TiBrCl (P4/nmm, no. 129) was studied in rSCAN (remark: another spin order may be lower), where its magnetic moment equals 2.00 μB/formula unit. BeAl2S4 (I-42m) was studied in HSE06, where its net moment per formula unit equals 0.00 μB. Zn3BeTe4 (P-43m) was studied in HSEsol, where its magnetic moment per formula unit equals 0.00 μB. Pb3AgCs (I-4m2, no. 119) was studied in LDA, where its magnetic moment per formula unit equals 0.00 μB. AlCu6Li3 (P2_1/m, no. 11) was studied in r2SCAN, where its total magnetic moment per formula unit equals 0.00 μ_B. TiS2 (P63/mmc) was studied in HSE06+D3, where its net magnetisation equals 0.00 μB per formula unit. Within r2SCAN+rVV10, Hf2GeS6 (P-3m1, no. 164) is found to have a net magnetic moment of 0.00 μB/formula unit. Within r2SCAN+rVV10, HgSr3O (Pm-3m, no. 221) is found to have a total spin moment of 0.00 μB per formula unit.